TlSn2Se3 [P-3m1]
functional: r²SCAN+rVV10
volume of the unit cell: 162.7 Å³
number of atoms in the cell: 6

BaSr2O3 [Immm]
functional: LDA
unit cell volume (12 atoms): 221.4 Å³

Ba2AlBiO6 [Fm-3m]
functional: vdW-DF2
volume of the conventional unit cell (Z = 4): 588.1 Å³
volume per atom: 14.70 Å³

Co3NiAlSi3 [Pm]
functional: r2SCAN
unit cell volume (8 atoms): 94.16 Å³
volume per atom: 11.77 Å³

Ta2W3Al2 [R-3m]
functional: PET-OMat-S (machine-learned potential)
cell volume V (hexagonal axes): 346.1 Å³
number of atoms in the cell: 21

Ga4As2PSb [I-4]
functional: r2SCAN
volume of the conventional unit cell: 375.8 Å³
number of atoms in the cell: 16

Y5NiAu4 [P4/mmm]
functional: r2SCAN
unit cell volume (Z = 1): 223.2 Å³
volume per atom: 22.32 Å³

WTeO6 [P6/mmm]
functional: PBEsol
volume of the unit cell: 354.4 Å³
number of formula units Z: 3

Na2Li2Si3O8 [I-4]
functional: r2SCAN
volume of the conventional unit cell: 345.9 Å³
number of formula units Z: 2

CaV2O6 [Pbcn]
functional: r²SCAN+rVV10
cell volume V: 399.6 Å³
number of atoms in the cell: 36

Ta [Im-3m]
functional: WC
unit-cell volume: 35.44 Å³
number of atoms in the cell: 2

anticotunnite Cs2S
functional: HSE06
volume of the conventional unit cell (12 atoms): 495.4 Å³
volume per atom: 41.29 Å³